## Br$_6$CaSn$_2$ in R$\bar{3}$m
rVV10 results
remark: without LO-TO splitting
maximum zone-center phonon frequency (no LO-TO splitting): 222 1/cm

## CeCuGe in P6$_3$/mmc
r2SCAN meta-GGA results
Ce 5d orbital occupancy per atom: 2.1
E$_F$-referenced center of mass of the occupied Ce 5d partial DOS: -2.57 eV
Ce 4f orbital occupancy per atom: 1.2
E$_F$-referenced center of mass of the occupied Ce 4f partial DOS: -0.32 eV
Cu 3d orbital occupancy per atom: 9.7
E$_F$-referenced center of mass of the occupied Cu 3d partial DOS: -3.33 eV

## Cl$_2$FeI$_2$ in Cmmm
HSE06 hybrid DFT results
computed bandgap energy: 0.00 eV

## CaScNi4 in F-43m
r2SCAN meta-GGA results
DOS(E$_F$): 1.01 per eV per atom

## Se$_2$SnV in P$\bar{6}$m2
r2SCAN meta-GGA results
Sn 5s projected DOS at the Fermi level (states/eV per Sn atom): 0.074
Sn 5p projected DOS at the Fermi level (states/eV per Sn atom): 0.30
V 3d projected DOS at the Fermi level (states/eV per V atom): 0.78
Se 4p projected DOS at the Fermi level (states/eV per Se atom): 0.090

## Lu$_2$O$_5$Ti in Cmcm, n-type carriers
r²SCAN + SOC results
remark: The electrons are so heavy that they may hop rather than move in bands, which the calculation assumes
S at carrier concentration 1e+18 cm⁻³ and T = 600 K: -840 μV K⁻¹
S at carrier concentration 1e+19 cm⁻³ and T = 600 K: -641 μV K⁻¹
S at carrier concentration 1e+20 cm⁻³ and T = 600 K: -443 μV K⁻¹
S at carrier concentration 1e+21 cm⁻³ and T = 600 K: -242 μV K⁻¹

## defect chalcopyrite zinc indium selenide
r²SCAN + SOC results
conductivity-to-relaxation-time ratio (undoped, a direction, 900 K): 0.00094 ×10¹⁸ per Ω m s
intrinsic σ/τ along c at 900 K: 0.00078 ×10¹⁸ per Ω m s

## In$_2$P$_2$Sr in R$\bar{3}$m
r²SCAN+rVV10 results
elastic tensor component C$_{11}$: 117 GPa
elastic tensor component C$_{12}$: 27.4 GPa
elastic tensor component C$_{13}$: 32.4 GPa
elastic tensor component C$_{33}$: 111 GPa
elastic tensor component C$_{44}$: 34.9 GPa
elastic tensor component C$_{14}$: 14.1 GPa

## CuIn in P6$_3$/mmc
HSE06 hybrid DFT results
computed bandgap energy: 0.00 eV

## NaPbMoF6 in P-31c
r²SCAN+U results
saturation magnetisation μ_0M_s: 0.24 T

## CeCrSbO6 in No. 163
HSE06 hybrid DFT results
computed bandgap energy: 2.52 eV

## Co$_5$NiO$_{12}$ in P$\bar{1}$, at 300 kelvin
r²SCAN+U+rVV10 results
heat-carrier mean free path (median): 110 nm
median heat-carrier speed: 5.2 km s⁻¹
κ-weighted median phonon relaxation time: 19 ps

## C$_3$Si$_2$Sn$_3$ in Fmm2
r²SCAN+rVV10 results
remark: doubtful: it includes the strain energy of another functional's geometry
ΔE$_f$: 0.61 eV atom⁻¹

## CuS$_3$SnY in Pnma
r2SCAN meta-GGA results
computed lowest direct bandgap including spin-orbit interaction: 1.66 eV

## PdSbY in P6$_3$mc
r2SCAN meta-GGA results
density of states at the Fermi level with spin-orbit coupling: 0.07 per eV per atom

## (1 0 0)-oriented ordered PtGe$_{0.5}$Si$_{0.5}$ surface in Pmma, 9.8-Å-thick slab
GGA-PBEsol results
electron work function: 4.87 eV

## dreyerite (BVO), (1 0 0)-oriented surface, outermost layer O, subsurface BiVO$_2$
r2SCAN meta-GGA results
surface energy: 0.37 J/m^2

## (02$\bar{2}$1)-oriented MgNi$_{16}$Y$_2$ surface in R3m
r2SCAN meta-GGA results
surface energy: 2.07 J/m^2

## C$_{20}$H$_{14}$ClNO$_4$ in P$\bar{1}$
r²SCAN + SOC results
band gap E$_g$ including spin-orbit coupling (r2SCAN): 2.71 eV

## Sc2RuCu in No. 123
r2SCAN meta-GGA results
absorption cross section per particle volume (C$_{abs}$/V) for a small sphere immersed in water, 400 to 700 nm: 18 μm²/μm³
absorption cross section per particle volume (C$_{abs}$/V) for a small sphere immersed in water, 700 to 1350 nm: 6.2 μm²/μm³

## rock-salt SrO in Fm-3m, Fe on Sr's site
r²SCAN with HSE06 band edges results
(3+/2+) triple donor level below the conduction band: 4.71 eV
(2+/1+) double donor level above the valence band: 1.10 eV
(2+/1+) double donor level below the conduction band: 3.70 eV
(1+/0) donor level above the valence band: 2.35 eV
(1+/0) donor level below the conduction band: 2.45 eV

## ordered Mg$_{0.25}$Hg$_{0.5}$Cd$_{0.25}$S in I$\bar{4}$2m
r²SCAN + SOC results
remark: The undoped crystal's own electrons and holes change the coefficient by 10 μV/K or more up to 10¹⁸ per cm³ at 900 K, and the second set's often at heavier doping and lower temperature too. Those values hang on the gap, and on giving electrons and holes the same relaxation time. r2SCAN usually makes a gap too narrow. HSE06 gives these bands a gap of 1.74 eV
undoped Seebeck coefficient at 600 K: -687 μV K⁻¹
undoped Seebeck coefficient at 900 K: -432 μV K⁻¹

## La3YMg4 in P4/mmm
r2SCAN meta-GGA results
yttrium electric field gradient (V$_{zz}$): 1.76 ×10²¹ V/m²
η of the EFG at Y: 0.00

## Rb2LaPuSe4 in P2/m
r²SCAN+rVV10 results
lanthanum electric field gradient (V$_{zz}$): 4.96 ×10²¹ V/m²
η of the EFG at La: 0.19
size of the La NMR quadrupolar coupling C$_Q$: 24.7 MHz
frequency of the uppermost La NQR line: 5.28 MHz